According to r²SCAN, TiTaSi₂Sb₂ (space group P4mm) has a distance to the convex hull of 46 meV atom⁻¹, an E_coh per atom of 4.92 eV/atom, a DOS at the Fermi level of 0.29 per eV per atom, a γ_band of 4.02 mJ/(mol K²), a ρ_calc of 8.12 g/cm^3 and a formation energy per atom including spin-orbit coupling of -0.410 eV/atom.